DFT results

With strained cells' levels (r²SCAN, without spin-orbit coupling), we obtain for Cu2CdSiSe2S2 (space group C2, #5) a deformation potential constant E1 for electrons of 5.9 eV.